DFT results

compound & space group & method & remark & result \\
\hline
Fe$_{11}$CuAl$_{22}$ & P4/mmm, No. 123 & r2SCAN & - & cell volume 428.4 Å³; number of formula units Z 1 \\
BaVMnP$_{2}$ & I$\bar{4}$m2, No. 119 & rVV10 & doubtful & cell volume (Z = 2) 200.0 Å³ \\
CaH$_{2}$CdO$_{2}$Cl$_{2}$ & P3m1, No. 156 & MACE-MPA-0+D3(BJ) (machine-learned potential) & - & cell volume (Z = 1) 124.3 Å³ \\
BaRhCu2 & R3m & r2SCAN & - & cell volume (hexagonal axes, 12 atoms) 261.4 Å³ \\
Ba$_{2}$YInTe$_{5}$ & Cmc2$_{1}$, No. 36 & HSE06 & - & cell volume 1329 Å³; number of atoms in the cell 36 \\
Ga$_{3}$As$_{2}$P & I$\bar{4}$m2, No. 119 & PBE & - & cell volume (12 atoms) 272.5 Å³ \\
SrBi$_{2}$HfS$_{4}$O$_{2}$ & P1, No. 1 & PBEsol & - & cell volume 231.4 Å³; number of atoms in the cell 10 \\
cobalt chloride & P$\bar{3}$m1, No. 164 & rev-vdW-DF2 & - & cell volume 59.51 Å³; number of formula units Z 1 \\